| formula | symmetry | method | share of polar phonons in the pure crystal's scattering of holes at 300 K [%] | ratio of the best axis's peak power factor with holes at 300 K by AMSET to the worst axis's at that doping | peak power factor with holes at 300 K by AMSET along the best axis [μW/(cm K²)] | conductivity with 10¹⁹ holes per cm³ at 300 K by AMSET [S/cm] | mobility with 10¹⁹ holes per cm³ at 300 K by AMSET [cm²/(V s)] |
|---|---|---|---|---|---|---|---|
| Cu2BeSiTe4 | I-42m | AMSET without the carriers' screening of phonons (r²SCAN's bands fitted to HSE06's, with spin-orbit coupling) | 86 | 1.1 | 17.2 | 317 | 198 |